DFT results

## hcp magnesium metal
DFT-r2SCAN results
remark: doubtful
mean Fermi velocity: 9.240 10⁵ m/s

## AgAl3 in P4/mmm
WC results
remark: doubtful
mean Fermi velocity: 9.454 10⁵ m/s

## NiAs-type NiTe in P63/mmc
DFT-PBEsol results
remark: doubtful
mean Fermi velocity: 4.827 10⁵ m/s

## AuBiO2 in P4mm, on the lattice of AgBiO2
PBE+D4 results
mean Fermi velocity: 2.498 10⁵ m/s

## yttrium dicarbide in P6/mmm
DFT-PBEsol results
remark: doubtful
mean Fermi velocity: 6.307 10⁵ m/s

## hcp zinc
WC results
mean Fermi velocity: 14.61 10⁵ m/s

## D022 vanadium trialuminide in I4/mmm, under uniaxial strain of +3% in the [110] direction
DFT (LDA) results
mean Fermi velocity: 2.117 10⁵ m/s
energy relative to the unstrained cell: 11.39 meV/atom
uniaxial stress, positive in tension: 8.370 GPa

## ScIn3 in Pm-3m, in the LaIn3 lattice
AM05 results
mean Fermi velocity: 6.164 10⁵ m/s

## L12 ScGa3
rSCAN results
remark: doubtful
mean Fermi velocity: 6.365 10⁵ m/s

## breithauptite (nickel antimonide) in P6_3/mmc, pressure: 5 GPa
DFT-PBEsol results
remark: doubtful
mean Fermi velocity: 6.397 10⁵ m/s

## TaAgCo2 in P4/mmm
DFT-r2SCAN results
mean Fermi velocity: 4.242 10⁵ m/s

## RuCu2Al in F-43m
DFT-r2SCAN results
mean Fermi velocity: 5.357 10⁵ m/s
Drude plasma energy (mean over directions): 4.808 eV
resistivity times mean free path, ρλ (mean over directions): 13.46 10⁻¹⁶ Ω m²